Computed values

harmonic phonons (r²SCAN+U, with PBEsol+U's Born charges) gives the lithium cobalt aluminum oxide LiCo₂AlO₄ [Pmn2₁] a vibrational contribution to the entropy at T = 298 K from r2SCAN with a Hubbard U correction of 136.8 J/(mol K), a minimum phonon frequency over cell-doubling q-points calculated with r2SCAN+U (negative values indicate imaginary modes) of 78 cm-1, a high-to-low edge ratio of the lowest vibrational band gap in r2SCAN with a Hubbard U correction (1 if no gap exists) of 1.08, a highest zone-centre mode frequency from r²SCAN+U, neglecting LO–TO splitting of 734 cm-1, a largest imaginary phonon frequency (r2SCAN+U, reported as negative, 0 if none) of 0 cm-1 and a minimum Γ-point optical phonon frequency using r2SCAN with a Hubbard U correction (imaginary modes negative) of 109 cm-1.